First-principles data

| crystal | space group | functional | remark | result |
|---|---|---|---|---|
| BaPt2AsSb | P21/m | MACE-MPA-0 (machine-learned potential) | - | cell volume V (10 atoms) 233.9 Å³ |
| MoCu | R-3m | EAM (force field) | - | unit cell volume (hexagonal axes, 6 atoms) 91.42 Å³ |
| zeta-V$_{4}$C$_{3}$ | - | MACE-MPA-0 (machine-learned potential) | - | conventional cell volume (hexagonal axes) 206.2 Å³; number of formula units Z 3 |
| VTiCN | No. 160 | PET-OMAD-S (machine-learned potential) | - | unit-cell volume (hexagonal axes) 108.8 Å³; number of atoms in the cell 12 |
| delta′-NbN | P63/mmc | PBE+rVV10L | - | conventional cell volume (4 atoms) 43.47 Å³ |
| KCoO$_{2}$ | No. 166 | PET-MAD-S 1.6+D3(BJ) (machine-learned potential) | - | cell volume (hexagonal axes, Z = 3) 130.7 Å³ |
| CsLiCdO$_{2}$ | No. 2 | DFT-PBEsol | doubtful: it relaxed to a cell whose proportions differ from the given one's by over 8% | unit cell volume 170.4 Å³; number of formula units Z 2; volume per atom 17.04 Å³ |
| Pt$_{2}$CoNi$_{3}$Cu$_{6}$ | No. 8 | DFT (r2SCAN) | - | conventional cell volume (24 atoms) 288.4 Å³ |
| RuAsSe | No. 14 | DFT (r2SCAN) | - | unit-cell volume (Z = 4) 211.9 Å³; volume per atom 17.66 Å³ |
| Ca$_{3}$Si$_{2}$B$_{15}$ | No. 65 | DFT (r2SCAN) | - | unit cell volume (80 atoms) 908.8 Å³ |
| Mn$_{4}$Fe$_{3}$Ga$_{2}$ | No. 2 | DFT (r2SCAN) | - | unit cell volume (Z = 2) 240.5 Å³; volume per atom 13.36 Å³ |
| V$_{3}$B$_{8}$ | No. 191 | DFT-PBEsol | - | unit-cell volume (11 atoms) 82.94 Å³ |